Computed values

Al2TiCl8 [P21/c] / r2SCAN+U+rVV10 / stiffness coefficient c11: 41.8 GPa / stiffness coefficient c12: 6.3 GPa / stiffness coefficient c13: 5.4 GPa / stiffness coefficient c22: 14.0 GPa / stiffness coefficient c23: 9.0 GPa / stiffness coefficient c33: 16.1 GPa
SrPdCuSi2 [I-4m2] / r2SCAN / stiffness coefficient c11: 171 GPa / stiffness coefficient c12: 49.5 GPa / stiffness coefficient c13: 72.4 GPa / stiffness coefficient c33: 154 GPa / stiffness coefficient c44: 61.2 GPa / stiffness coefficient c66: 41.7 GPa
Al2AuFeIr2Ti2 [P-4m2] / r2SCAN / stiffness coefficient c11: 299 GPa / stiffness coefficient c12: 102 GPa / stiffness coefficient c13: 180 GPa / stiffness coefficient c33: 236 GPa / stiffness coefficient c44: 111 GPa / stiffness coefficient c66: 29.5 GPa
LiPaS4Tl2 [P2/m] / r2SCAN+rVV10 / stiffness coefficient c46: 4.2 GPa
HgCd2Te3 [Cmc21] / r2SCAN+rVV10 and r2SCAN / stiffness coefficient c11: 60.5 GPa / stiffness coefficient c12: 36.5 GPa / stiffness coefficient c13: 29.3 GPa / stiffness coefficient c22: 60.6 GPa / stiffness coefficient c23: 29.4 GPa / stiffness coefficient c33: 73.0 GPa
CN6Si4Y2 [P2_1/c] / r2SCAN / stiffness coefficient c44: 109 GPa / stiffness coefficient c55: 122 GPa / stiffness coefficient c66: 100 GPa / stiffness coefficient c15: -10.9 GPa / stiffness coefficient c25: 19.8 GPa / stiffness coefficient c35: 1.4 GPa
BaCaMgSb2 [Cmc2_1] / r2SCAN+rVV10 / stiffness coefficient c11: 83.4 GPa / stiffness coefficient c12: 33.9 GPa / stiffness coefficient c13: 21.0 GPa / stiffness coefficient c22: 70.0 GPa / stiffness coefficient c23: 14.6 GPa / stiffness coefficient c33: 58.6 GPa
Al3C3Ta4Ti2 [C2/c] / r2SCAN / stiffness coefficient c46: 0.2 GPa
Eu3InP3 [Pnma] / r2SCAN+rVV10 / stiffness coefficient c11: 71.0 GPa / stiffness coefficient c12: 39.5 GPa / stiffness coefficient c13: 34.2 GPa / stiffness coefficient c22: 104 GPa / stiffness coefficient c23: 34.1 GPa / stiffness coefficient c33: 66.8 GPa
BCuNi2 [C2/m] / r2SCAN / stiffness coefficient c44: 75.7 GPa / stiffness coefficient c55: 88.4 GPa / stiffness coefficient c66: 124 GPa / stiffness coefficient c15: 26.7 GPa / stiffness coefficient c25: 6.9 GPa / stiffness coefficient c35: -15.5 GPa
C14H18O12S2Zn [P-1] / r2SCAN+rVV10 / stiffness coefficient c44: 9.5 GPa / stiffness coefficient c55: 10.4 GPa / stiffness coefficient c66: 9.1 GPa / stiffness coefficient c14: 0.4 GPa / stiffness coefficient c15: -1.5 GPa / stiffness coefficient c16: 4.8 GPa
Cl2NiO8 [R-3] / r2SCAN+rVV10 / stiffness coefficient c15: 1.5 GPa
SrCuSbOSe2 [P21/m] / r2SCAN / stiffness coefficient c46: 2.8 GPa
Cr3Mn3Nb2O16 [P1] / r2SCAN+U / stiffness coefficient c45: -1.5 GPa / stiffness coefficient c46: 1.2 GPa / stiffness coefficient c56: 2.8 GPa
C2CuK2O6 [Fdd2] / r2SCAN / stiffness coefficient c11: 62.6 GPa / stiffness coefficient c12: 46.0 GPa / stiffness coefficient c13: 16.6 GPa / stiffness coefficient c22: 133 GPa / stiffness coefficient c23: 37.6 GPa / stiffness coefficient c33: 36.4 GPa
HfRu2Zn [P4/mmm] / r2SCAN / stiffness coefficient c11: 319 GPa / stiffness coefficient c12: 146 GPa / stiffness coefficient c13: 142 GPa / stiffness coefficient c33: 346 GPa / stiffness coefficient c44: 87.0 GPa / stiffness coefficient c66: 110 GPa
Ga5In2Mg4 [P2/m] / r2SCAN / stiffness coefficient c46: 0.3 GPa
HfO4Zr [P2_1/c] / r2SCAN / stiffness coefficient c46: -48.8 GPa
Ca3P2 [Ia-3] / r2SCAN+rVV10 / stiffness coefficient c11: 63.7 GPa / stiffness coefficient c12: 33.4 GPa / stiffness coefficient c44: 22.0 GPa
Al7Fe5Sc [Imm2] / r2SCAN / stiffness coefficient c44: 66.4 GPa / stiffness coefficient c55: 65.5 GPa / stiffness coefficient c66: 78.3 GPa
Ag5InLa6 [Cmmm] / r2SCAN / stiffness coefficient c11: 74.0 GPa / stiffness coefficient c12: 31.1 GPa / stiffness coefficient c13: 46.8 GPa / stiffness coefficient c22: 78.9 GPa / stiffness coefficient c23: 46.9 GPa / stiffness coefficient c33: 70.1 GPa
NbSb4V [Cm] / r2SCAN / stiffness coefficient c44: 96.9 GPa / stiffness coefficient c55: 69.5 GPa / stiffness coefficient c66: 63.6 GPa / stiffness coefficient c15: 7.0 GPa / stiffness coefficient c25: 12.8 GPa / stiffness coefficient c35: -11.3 GPa
Ba2GeS4 [P2_1/m] / r2SCAN+rVV10 / stiffness coefficient c11: 57.9 GPa / stiffness coefficient c12: 15.7 GPa / stiffness coefficient c13: 28.7 GPa / stiffness coefficient c22: 69.6 GPa / stiffness coefficient c23: 19.6 GPa / stiffness coefficient c33: 67.1 GPa
Cl2LiRb [Cmcm] / r2SCAN+rVV10 / stiffness coefficient c11: 38.5 GPa / stiffness coefficient c12: 22.7 GPa / stiffness coefficient c13: 9.7 GPa / stiffness coefficient c22: 37.7 GPa / stiffness coefficient c23: 13.3 GPa / stiffness coefficient c33: 36.4 GPa
FeY4Zn [C2/c] / r2SCAN / stiffness coefficient c46: 0.8 GPa
C10H10Cu3N4O12 [P2_1/c] / r2SCAN+rVV10 / stiffness coefficient c11: 145 GPa / stiffness coefficient c12: 54.1 GPa / stiffness coefficient c13: 16.0 GPa / stiffness coefficient c22: 108 GPa / stiffness coefficient c23: 27.4 GPa / stiffness coefficient c33: 23.5 GPa
Au5Mg [C2/m] / r2SCAN / stiffness coefficient c46: -3.2 GPa
MoO5Pb2 [C2/m] / r2SCAN / stiffness coefficient c46: 2.0 GPa
TaON [C2/m] / r2SCAN / stiffness coefficient c11: 364 GPa / stiffness coefficient c12: 186 GPa / stiffness coefficient c13: 149 GPa / stiffness coefficient c22: 417 GPa / stiffness coefficient c23: 124 GPa / stiffness coefficient c33: 463 GPa
SrLaGa3O7 [Cmm2] / r2SCAN / stiffness coefficient c11: 208 GPa / stiffness coefficient c12: 70.3 GPa / stiffness coefficient c13: 73.4 GPa / stiffness coefficient c22: 178 GPa / stiffness coefficient c23: 62.0 GPa / stiffness coefficient c33: 176 GPa
Bi2In2SbSr2 [C2/m] / r2SCAN+rVV10 / stiffness coefficient c46: 1.4 GPa
Mo5Zr [C2/m] / r2SCAN / stiffness coefficient c11: 381 GPa / stiffness coefficient c12: 135 GPa / stiffness coefficient c13: 162 GPa / stiffness coefficient c22: 416 GPa / stiffness coefficient c23: 138 GPa / stiffness coefficient c33: 381 GPa